First-principles data

r2SCAN with HSE06 band edges predicts that crystalline Ti3Pt on amorphous Al2O3, interfacial oxygen 2 nm⁻² (remark: a learned potential made the glass; doubtful) has a hole barrier of 4.428 eV. r2SCAN with HSE06 band edges gives Zr3Mg on amorphous Al2O3 (remark: a learned potential made the glass; doubtful) a hole barrier of 4.884 eV. r2SCAN with hybrid band edges gives an amorphous Ca0.6Ti0.4O1.4 gate dielectric on 4H-SiC (remark: a learned potential made the glass) a hole barrier of 2.957 eV. r2SCAN with HSE06 band edges predicts that largely disordered Ti3Sc on amorphous Al2O3, interfacial oxygen 2 nm⁻² (remark: a learned potential made the glass; doubtful) has a hole barrier of 4.992 eV. r2SCAN with HSE06 band edges gives crystalline TiWN2 on amorphous HfSiO4, interfacial oxygen 2 nm⁻² (remark: a learned potential made the glass; doubtful) a hole barrier of 4.17 eV. r2SCAN with hybrid band edges predicts that an amorphous Hf0.8Zr0.2O2 gate dielectric on GaN (remark: a learned potential made the glass) has a hole barrier of 1.138 eV. r2SCAN+rVV10 with HSE06 band edges predicts that CoSi2 (111)/1L PbI2 (remark: this method failed a lab check: a barrier's change between two contacts, against spectra) has a hole barrier of 1.87 eV. r2SCAN with HSE06 band edges predicts that Ir3Rh on amorphous SiO2 (remark: a learned potential made the glass; doubtful) has a hole barrier of 4.41 eV. r2SCAN with HSE06 band edges predicts that crystalline Ta3ScN4 on amorphous Al2O3 with 7 O/nm² between them (remark: a learned potential made the glass; doubtful) has a hole barrier of 3.173 eV. r2SCAN with HSE06 band edges gives Ru3Pd on amorphous ZrO2 (remark: a learned potential made the glass; doubtful) a hole barrier of 3.374 eV. r2SCAN with HSE06 band edges gives Al3Ir on amorphous HfO2 (remark: a learned potential made the glass; doubtful) a hole barrier of 4.32 eV. r2SCAN with HSE06 band edges gives a PtSn4/CdS (0001) stack (remark: this method failed its lab check) a hole barrier of 2.04 eV. r2SCAN+rVV10 with HSE06 band edges predicts that Bi2Se3 (0001) (R-3m) with a MoO2 (010) (P2_1/c) overlayer (remark: this method failed a lab check: a barrier's change between two metals on one substrate) has a hole barrier of 0.11 eV. r2SCAN with HSE06 band edges predicts that PtZr on amorphous SiO2 (remark: a learned potential made the glass; doubtful) has a hole barrier of 5.58 eV.